{"formula": "pyrite-type RhS₂", "xc": "PBEsol", "ΔE_f [eV/atom]": -0.5}
{"formula": "cubic MnBe₅", "sg": "F4̄3m", "xc": "r2SCAN", "ΔE_f [eV/atom]": -0.1}
{"formula": "CoAl2O4", "sg": "Fd-3m", "xc": "r2SCAN", "ΔE_f [eV/atom]": -2.7, "measured": "formation enthalpy = -1947 kJ/mol (298 K)"}
{"formula": "orthorhombic ScZrCo", "sg": "Fmmm", "xc": "r2SCAN", "ΔE_f [eV/atom]": -0.1}
{"formula": "tetragonal KBi₂O₂F₃", "sg": "P4/nmm", "xc": "r2SCAN", "ΔE_f [eV/atom]": -2.2}
{"formula": "O3-Na₃Ni₂SbO₆", "xc": "r2SCAN+U", "ΔE_f [eV/atom]": -1.7}
{"formula": "monoclinic ordered PBr₀.₅Cl₃.₅", "sg": "Cm", "xc": "r2SCAN+D4", "ΔE_f [eV/atom]": -0.7}
{"formula": "rhombohedral TiCrRu₂As₂", "sg": "R3m", "xc": "r2SCAN", "ΔE_f [eV/atom]": -0.4}
{"formula": "rhombohedral ordered Ba₀.₅Ca₀.₅ZrO₃", "sg": "R3", "xc": "r2SCAN", "ΔE_f [eV/atom]": -3.6}
{"formula": "monoclinic LiPO₂F₂", "sg": "C2/m", "xc": "r2SCAN", "ΔE_f [eV/atom]": -2.7}
{"formula": "orthorhombic K₃I₃F₁₀", "sg": "Cmmm", "xc": "PBE", "ΔE_f [eV/atom]": -1.9}
{"formula": "orthorhombic Zn₂(BF₄)As", "sg": "P2₁2₁2₁", "xc": "r2SCAN", "ΔE_f [eV/atom]": -2.1}
{"formula": "Rb2Ge2O5", "sg": "C2/c", "xc": "r2SCAN+rVV10", "ΔE_f [eV/atom]": -1.9}
{"formula": "Nb₂CSn MAX phase", "xc": "r2SCAN", "ΔE_f [eV/atom]": -0.5}
{"formula": "tetragonal Mn₂O(SO₄)", "sg": "I4₁/amd", "xc": "r2SCAN+U+rVV10", "ΔE_f [eV/atom]": -1.8}
{"formula": "half-Heusler HfPdSn", "sg": "F4̄3m", "xc": "r2SCAN", "ΔE_f [eV/atom]": -0.8}
{"formula": "orthorhombic ordered Na₀.₈Li₀.₂F", "sg": "Immm", "xc": "r2SCAN", "ΔE_f [eV/atom]": -3.0}
{"formula": "hexagonal TiNbN₂", "sg": "P6̄m2", "xc": "r2SCAN", "ΔE_f [eV/atom]": -1.5}
{"formula": "hexagonal NaNbSe₂", "sg": "P6₃/mmc", "xc": "r2SCAN+rVV10", "ΔE_f [eV/atom]": -1.2}
{"formula": "C15 HfZn₂", "xc": "PET-OMat-S (machine-learned potential)", "ΔE_f [eV/atom]": -0.2}
{"formula": "tetragonal Sc₂AlC₂", "sg": "I4/mmm", "xc": "PBEsol", "ΔE_f [eV/atom]": -0.5}
{"formula": "trigonal BaFe₂O₄", "sg": "P31m", "xc": "r2SCAN+U", "ΔE_f [eV/atom]": -2.2}
{"formula": "monoclinic Li₂CrVO₄", "sg": "P2/m", "xc": "r2SCAN+U", "ΔE_f [eV/atom]": -2.4}
{"formula": "monoclinic GaAlO₃", "sg": "C2/m", "xc": "r2SCAN+rVV10", "ΔE_f [eV/atom]": -2.8}